Ba9PdPt3 [P21/m] / DFT-r2SCAN / theoretical E_g (with SOC): 0.00 eV
Pb5S8Sn3 [Pmm2], neutral V_S defect (site 2 of 6), 32-atom supercell / DFT-r2SCAN (remark: doubtful: the cells may differ in a second way, such as a distortion that only some of them made, so their differences needn't come from the stated change) / displacement d_max of the most displaced host atom: 0.511 angstrom